formula	space group	method	mean atomic volume [A^3/atom]
Zr4C2NH	R-3m	r2SCAN+rVV10	12.6